Formula & Space group & Theory & Result \\
\hline
orthorhombic BaMnO$_{2}$Se & #63 & r²SCAN & V$_{zz}$ at the Ba nucleus -9.94 ×10²¹ V/m²; Ba quadrupolar asymmetry parameter η$_{Q}$ 0.08; magnitude of e²qQ/h at the Ba site 56.7 MHz; highest Ba NQR frequency 28.4 MHz; V$_{zz}$ at the Mn nucleus 10.8 ×10²¹ V/m²; Mn quadrupolar asymmetry parameter η$_{Q}$ 0.04 \\
tetragonal Y$_{2}$InSn$_{2}$ & #127 & r²SCAN & V$_{zz}$ at the Sn nucleus -17.4 ×10²¹ V/m²; Sn quadrupolar asymmetry parameter η$_{Q}$ 0.12 \\
cubic CsYbBr$_{3}$ & #221 & r2SCAN+rVV10 & V$_{zz}$ at the Cs nucleus 0.00 ×10²¹ V/m²; V$_{zz}$ at the Yb nucleus 0.00 ×10²¹ V/m²; V$_{zz}$ at the Br nucleus 7.45 ×10²¹ V/m²; Br quadrupolar asymmetry parameter η$_{Q}$ 0.00; magnitude of e²qQ/h at the Br site 55.6 MHz; highest Br NQR frequency 27.8 MHz \\
triclinic Ca$_{2}$MnTaO$_{6}$ & #2 & r2SCAN+U & V$_{zz}$ at the Ca nucleus -2.61 ×10²¹ V/m²; Ca quadrupolar asymmetry parameter η$_{Q}$ 0.54; magnitude of e²qQ/h at the Ca site 2.58 MHz; highest Ca NQR frequency 0.536 MHz; V$_{zz}$ at the Mn nucleus -3.91 ×10²¹ V/m²; Mn quadrupolar asymmetry parameter η$_{Q}$ 0.15 \\
NiRuSn4 & I4/mcm & r²SCAN & V$_{zz}$ at the Ni nucleus -1.55 ×10²¹ V/m²; Ni quadrupolar asymmetry parameter η$_{Q}$ 0.00; magnitude of e²qQ/h at the Ni site 6.05 MHz; highest Ni NQR frequency 3.03 MHz; V$_{zz}$ at the Ru nucleus 2.83 ×10²¹ V/m²; Ru quadrupolar asymmetry parameter η$_{Q}$ 0.00 \\
tetragonal CoCuZnGa & #99 & r²SCAN & V$_{zz}$ at the Ga nucleus 0.61 ×10²¹ V/m²; Ga quadrupolar asymmetry parameter η$_{Q}$ 0.78; magnitude of e²qQ/h at the Ga site 2.52 MHz; highest Ga NQR frequency 1.38 MHz \\
hexagonal SrRh$_{3}$Sn$_{2}$ & #191 & r²SCAN & V$_{zz}$ at the Sr nucleus 3.00 ×10²¹ V/m²; Sr quadrupolar asymmetry parameter η$_{Q}$ 0.00; magnitude of e²qQ/h at the Sr site 22.1 MHz; highest Sr NQR frequency 3.69 MHz; V$_{zz}$ at the Rh nucleus 5.09 ×10²¹ V/m²; Rh quadrupolar asymmetry parameter η$_{Q}$ 0.31 \\
NiCoGeO4 & P4122 & r2SCAN+U & V$_{zz}$ at the Ni nucleus -0.44 ×10²¹ V/m²; Ni quadrupolar asymmetry parameter η$_{Q}$ 0.29; magnitude of e²qQ/h at the Ni site 1.73 MHz; highest Ni NQR frequency 0.876 MHz; V$_{zz}$ at the Co nucleus -2.13 ×10²¹ V/m²; Co quadrupolar asymmetry parameter η$_{Q}$ 0.58 \\
rhombohedral Na$_{2}$Ag$_{3}$Zn & #166 & r²SCAN & V$_{zz}$ at the Na nucleus -0.07 ×10²¹ V/m²; Na quadrupolar asymmetry parameter η$_{Q}$ 0.00; magnitude of e²qQ/h at the Na site 0.167 MHz; highest Na NQR frequency 0.084 MHz; V$_{zz}$ at the Ag nucleus -10.3 ×10²¹ V/m²; Ag quadrupolar asymmetry parameter η$_{Q}$ 0.20 \\
triclinic Ac$_{2}$MnIrO$_{8}$ & #2 & r2SCAN+U & V$_{zz}$ at the Mn nucleus 4.17 ×10²¹ V/m²; Mn quadrupolar asymmetry parameter η$_{Q}$ 0.89; magnitude of e²qQ/h at the Mn site 33.3 MHz; highest Mn NQR frequency 8.97 MHz; V$_{zz}$ at the Ac nucleus -24.9 ×10²¹ V/m²; Ac quadrupolar asymmetry parameter η$_{Q}$ 0.57 \\
monoclinic WO$_{2}$(SeO$_{3}$) & #9 & r²SCAN & V$_{zz}$ at the W nucleus -21.1 ×10²¹ V/m²; W quadrupolar asymmetry parameter η$_{Q}$ 0.25; V$_{zz}$ at the Se nucleus -37.5 ×10²¹ V/m²; Se quadrupolar asymmetry parameter η$_{Q}$ 0.34 \\
monoclinic Ba$_{3}$Sc$_{2}$(PO$_{4}$)$_{4}$ & #14 & r²SCAN & V$_{zz}$ at the Sc nucleus 0.89 ×10²¹ V/m²; Sc quadrupolar asymmetry parameter η$_{Q}$ 0.87; magnitude of e²qQ/h at the Sc site 4.75 MHz; highest Sc NQR frequency 0.935 MHz \\
MAB phase manganese aluminium boride & - & r²SCAN & V$_{zz}$ at the Mn nucleus -2.38 ×10²¹ V/m²; Mn quadrupolar asymmetry parameter η$_{Q}$ 0.99; magnitude of e²qQ/h at the Mn site 19.0 MHz; highest Mn NQR frequency 5.03 MHz; V$_{zz}$ at the Al nucleus -0.96 ×10²¹ V/m²; Al quadrupolar asymmetry parameter η$_{Q}$ 0.54 \\
monoclinic La$_{3}$NiRh & #12 & r²SCAN & V$_{zz}$ at the Ni nucleus -5.86 ×10²¹ V/m²; Ni quadrupolar asymmetry parameter η$_{Q}$ 0.38; magnitude of e²qQ/h at the Ni site 22.9 MHz; highest Ni NQR frequency 11.8 MHz; V$_{zz}$ at the Rh nucleus -2.94 ×10²¹ V/m²; Rh quadrupolar asymmetry parameter η$_{Q}$ 0.01 \\
orthorhombic V$_{4}$MoFe$_{3}$ & #47 & r²SCAN & V$_{zz}$ at the Mo nucleus -5.65 ×10²¹ V/m²; Mo quadrupolar asymmetry parameter η$_{Q}$ 0.45; magnitude of e²qQ/h at the Mo site 3.01 MHz; highest Mo NQR frequency 0.869 MHz \\
orthorhombic V$_{12}$AlAs$_{3}$ & #47 & r²SCAN & V$_{zz}$ at the Al nucleus 0.23 ×10²¹ V/m²; Al quadrupolar asymmetry parameter η$_{Q}$ 0.43; magnitude of e²qQ/h at the Al site 0.808 MHz; highest Al NQR frequency 0.234 MHz \\
tetragonal Sr$_{2}$Au$_{4}$Sn$_{3}$Bi & #115 & r²SCAN & V$_{zz}$ at the Sr nucleus 1.44 ×10²¹ V/m²; Sr quadrupolar asymmetry parameter η$_{Q}$ 0.43; magnitude of e²qQ/h at the Sr site 10.6 MHz; highest Sr NQR frequency 1.75 MHz; V$_{zz}$ at the Bi nucleus -30.5 ×10²¹ V/m²; Bi quadrupolar asymmetry parameter η$_{Q}$ 0.00 \\
triclinic CsUH$_{2}$Br$_{8}$ & #2 & r2SCAN+rVV10 & V$_{zz}$ at the Cs nucleus 1.48 ×10²¹ V/m²; Cs quadrupolar asymmetry parameter η$_{Q}$ 0.89; magnitude of e²qQ/h at the Cs site 0.123 MHz; highest Cs NQR frequency 0.024 MHz; V$_{zz}$ at the H nucleus 1.79 ×10²¹ V/m²; H quadrupolar asymmetry parameter η$_{Q}$ 0.01 \\
orthorhombic Ra(H$_{2}$PO$_{2}$)$_{2}$ & #68 & r2SCAN+rVV10 & V$_{zz}$ at the Ra nucleus 16.5 ×10²¹ V/m²; Ra quadrupolar asymmetry parameter η$_{Q}$ 0.17; V$_{zz}$ at the H nucleus 1.65 ×10²¹ V/m²; H quadrupolar asymmetry parameter η$_{Q}$ 0.02; magnitude of e²qQ/h at the H site 0.114 MHz; highest H NQR frequency 0.086 MHz \\
monoclinic ScHfTe$_{4}$ & #10 & r2SCAN+rVV10 & V$_{zz}$ at the Sc nucleus -1.20 ×10²¹ V/m²; Sc quadrupolar asymmetry parameter η$_{Q}$ 0.32; magnitude of e²qQ/h at the Sc site 6.39 MHz; highest Sc NQR frequency 1.35 MHz; V$_{zz}$ at the Hf nucleus -7.19 ×10²¹ V/m²; Hf quadrupolar asymmetry parameter η$_{Q}$ 0.43 \\
orthorhombic Na$_{2}$CaVO(PO$_{4}$)$_{2}$ & #62 & r2SCAN+U & V$_{zz}$ at the Na nucleus -1.04 ×10²¹ V/m²; Na quadrupolar asymmetry parameter η$_{Q}$ 0.48; magnitude of e²qQ/h at the Na site 2.61 MHz; highest Na NQR frequency 1.35 MHz; V$_{zz}$ at the Ca nucleus -3.41 ×10²¹ V/m²; Ca quadrupolar asymmetry parameter η$_{Q}$ 0.63 \\
orthorhombic Y$_{4}$CuSe$_{3}$ & #65 & r²SCAN & V$_{zz}$ at the Cu nucleus 4.15 ×10²¹ V/m²; Cu quadrupolar asymmetry parameter η$_{Q}$ 0.68; magnitude of e²qQ/h at the Cu site 22.1 MHz; highest Cu NQR frequency 11.9 MHz \\
monoclinic C$_{6}$N$_{2}$Se$_{2}$S$_{2}$Cl$_{2}$ & #14 & r2SCAN+rVV10 & V$_{zz}$ at the N nucleus -5.46 ×10²¹ V/m²; N quadrupolar asymmetry parameter η$_{Q}$ 0.99; magnitude of e²qQ/h at the N site 2.70 MHz; highest N NQR frequency 2.69 MHz; V$_{zz}$ at the Se nucleus -65.7 ×10²¹ V/m²; Se quadrupolar asymmetry parameter η$_{Q}$ 0.69 \\
SrZnV(PO4)2 & P-1 & r2SCAN+U & V$_{zz}$ at the Sr nucleus -7.77 ×10²¹ V/m²; Sr quadrupolar asymmetry parameter η$_{Q}$ 0.66; magnitude of e²qQ/h at the Sr site 57.3 MHz; highest Sr NQR frequency 9.20 MHz; V$_{zz}$ at the Zn nucleus -6.11 ×10²¹ V/m²; Zn quadrupolar asymmetry parameter η$_{Q}$ 0.35 \\